AgPdCl4 in P-1
functional: r2SCAN+rVV10
m$_{dh}$*: 5.1 m0
300 K effective density of valence-band states N$_V$: 2.9e+20 per cm³
energy separation to the next valence band of the same spin: 0.04 eV

La$_2$Pd$_4$Ge$_3$Si in P$\bar{4}$m2, #115
functional: r2SCAN
La 5d projected DOS at the Fermi level (states/eV per La atom): 0.75
La 4f projected DOS at the Fermi level (states/eV per La atom): 0.089
Pd 4d projected DOS at the Fermi level (states/eV per Pd atom): 0.30
Ge 4s projected DOS at the Fermi level (states/eV per Ge atom): 0.046
Ge 4p projected DOS at the Fermi level (states/eV per Ge atom): 0.51
Si 3p projected DOS at the Fermi level (states/eV per Si atom): 0.31

BaSn$_2$S$_3$ in P2$_1$/m, #11, conduction electrons
functional: HSE06 + spin-orbit coupling
Seebeck coefficient at room temperature and a carrier concentration of 1e+18 cm⁻³: -511 μV/K
Seebeck coefficient at room temperature and a carrier concentration of 1e+19 cm⁻³: -313 μV/K
Seebeck coefficient at room temperature and a carrier concentration of 1e+20 cm⁻³: -122 μV/K
Seebeck coefficient at room temperature and a carrier concentration of 1e+21 cm⁻³: -13 μV/K

La2AuAs2O in C2/m, electrons
functional: HSE06 + spin-orbit coupling
(S²σ/τ)_max at room temperature: 11 ×10¹⁰ W/(m K² s)
(S²σ/τ)_max at T = 600 K: 26 ×10¹⁰ W/(m K² s)
(S²σ/τ)_max at T = 900 K: 39 ×10¹⁰ W/(m K² s)

SrB$_2$Se$_4$ in Cc, #9
functional: r2SCAN
remark: signs depend on the cell's orientation
piezoelectric stress constant (e$_{31}$): 0.24 C/m2
piezoelectric stress constant (e$_{32}$): -0.08 C/m2
piezoelectric stress constant (e$_{33}$): 0.55 C/m2
piezoelectric stress constant (e$_{35}$): -0.09 C/m2

Cd$_3$Zn$_2$TeSe$_4$ in Imm2, #44
functional: r2SCAN+rVV10
c$_V$(298 K): 0.263 J/g·K

LaMg$_4$In$_{15}$ in P4/mmm, #123
functional: r2SCAN
N(E$_F$): 0.41 per eV per atom

CuIn2AsTe2 in I-4m2, (100) surface, ending in CuIn2AsTe2 over CuIn2AsTe2
functional: r2SCAN+rVV10
displacement of surface tellurium atoms away from the middle of the slab: 0.27 Å
displacement of surface copper atoms away from the middle of the slab: -0.47 Å
displacement of surface arsenic atoms away from the middle of the slab: 0.22 Å

Pd$_5$GaP in P4/mmm, #123
functional: r2SCAN
CIE 1976 lightness: 84
CIE 1976 a* coordinate: -3
CIELAB b*: 3
CIELAB chroma C*: 4

LiAu3TiTe4 in P-43m
functional: r2SCAN+rVV10
Bader volume averaged over Li sites: 4.2 Å3
Bader volume averaged over Au sites: 28.0 Å3
Bader volume averaged over Ti sites: 11.7 Å3
Bader volume averaged over Te sites: 37.5 Å3

1T-platinum diselenide in P$\bar{3}$m1, #164
functional: r2SCAN+rVV10
average self-force constant of Pt: 286 N/m
average self-force constant of Se: 157 N/m

ScZrAu$_2$Ga$_2$ in P$\bar{6}$m2, #187
functional: r2SCAN
Sc 3d electron count per atom (filled states): 1.8
mean energy of the filled scandium 3d states measured from the Fermi level: -2.19 eV
Zr 4d electron count per atom (filled states): 3.1
mean energy of the filled zirconium 4d states measured from the Fermi level: -2.27 eV
Au 5d electron count per atom (filled states): 9.5
mean energy of the filled gold 5d states measured from the Fermi level: -5.35 eV

Cs$_2$Rb$_2$Sb$_2$O$_5$ in Cm, #8
functional: r2SCAN+rVV10
energy above the hull (EAH): 14 meV/atom
crystal binding energy relative to isolated atoms: 3.78 eV/atom
density: 4.64 g cm⁻³
E$_{form}$ (SOC): -1.680 eV/atom

CrSb3(PO4)6 in R3
functional: r2SCAN+U
B/G: 1.41
longitudinal elastic wave velocity (v$_l$): 6.16 km s⁻¹
v$_t$: 3.72 km s⁻¹
mean sound velocity v$_m$: 4.11 km s⁻¹
Debye temperature: 521 K
amorphous limit of the lattice thermal conductivity: 1.4 W m-1 K-1

CaMnSnO$_4$ in Pnma, #62
functional: r2SCAN+U
bulk modulus: 96 GPa

Ta$_2$Co$_2$AlSb(110) surface in I$\bar{4}$2d, #122, 4.1 Å film
functional: optPBE-vdW
calculated E$_g$: 0.00 eV

interface between a-In$_2$O$_3$ and Si
functional: r2SCAN
remark: a learned potential made the glass; this method failed its lab check
dielectric film density: 6.756 g cm⁻³
ε$_{inf}$ (insulator): 4.664

ScCuSi in P6$_3$/mmc, #194
functional: LDA
lowest zone-centre optic mode frequency (negative when imaginary): -172.1 1/cm

NaAuIn$_2$ in Cmcm, #63
functional: r2SCAN
wavelength of the reflectance dip: 410 nm
dip reflectance: 58 %

In$_3$AsSb$_2$ in P3m1, #156
functional: r2SCAN
elastic stiffness coefficient c$_{33}$: 90.54 GPa
elastic stiffness coefficient c$_{44}$: 21.10 GPa
VRH Poisson's ratio: 0.285
Vickers hardness (empirical model): 3.596 GPa
longitudinal sound velocity v$_l$ (polycrystalline): 3.772 km s⁻¹
shear sound speed (polycrystalline): 2.069 km s⁻¹

Fm-3m Al(111) on Pm-3m NbRh3(111)
functional: r2SCAN+rVV10
separation work: 4.92 J/m²
shortest film–substrate distance: 2.51 Å
work function difference (Al minus NbRh$_3$): -0.981 eV

Sr$_3$CoNbO$_7$ in Aea2, #41
functional: r2SCAN
density: 5.41 g cm⁻³
energy relative to competing phases: 47 meV/atom
crystal binding energy relative to isolated atoms: 5.81 eV/atom

ZrCu$_2$Zn in F$\bar{4}$3m, #216
functional: r2SCAN
N(E$_F$): 0.34 per eV per atom

BaAgZn in P63/mmc
functional: r2SCAN
Re(ε) at 633 nm: -12
Im(ε) at 633 nm: 10

CaMgCu in Cmcm
functional: r2SCAN
remark: metallic, and in good metals electrons carry most of the heat
B/G: 1.98
longitudinal elastic wave velocity (v$_l$): 4.80 km s⁻¹
v$_t$: 2.63 km s⁻¹
mean sound velocity v$_m$: 2.94 km s⁻¹
Debye temperature: 308 K
amorphous limit of the lattice thermal conductivity: 0.70 W m-1 K-1

orthorhombic PbZrO$_3$(100)/cubic Ag$_2$O(110) heterojunction
functional: r2SCAN+rVV10 with HSE06 band edges
hole barrier from PbZrO$_3$ into Ag$_2$O: -0.53 eV
electron barrier from Ag$_2$O into PbZrO$_3$: 1.98 eV

Ni4Cu in I4/m
functional: r2SCAN
net magnetic moment μ: 0.52 μ_B/atom

AgBi4Rh7SnSe11 in R3
functional: r2SCAN+rVV10
formation enthalpy: -0.48 eV/atom

Na2UTeO7 in Ama2
functional: r2SCAN
frequency of the most intense Raman mode: 716 1/cm
integrated intensity of the strongest Raman line as a percentage of the total: 32
absolute Raman scattering efficiency of the strongest line: 420 ×10⁻⁹ per cm per sr
Raman efficiency (total): 1300 ×10⁻⁹ per cm per sr
⟨ε$_∞$⟩: 3.73

Sr$_3$Ga$_3$Ge$_2$TaO$_{14}$ in P321, #150
functional: r2SCAN-L
calculated minimum direct band gap: 3.912 eV

C$_3$H$_{10}$CaCl$_2$N$_2$O$_4$ in P$\bar{1}$, #2
functional: HSE06
calculated direct gap E$_g$^dir: 6.68 eV
calculated electronic band gap E$_g$ with SOC included: 6.67 eV

CeZn$_3$As$_3$ in Ama2, #40
functional: HSE06
calculated E$_g$: 0.74 eV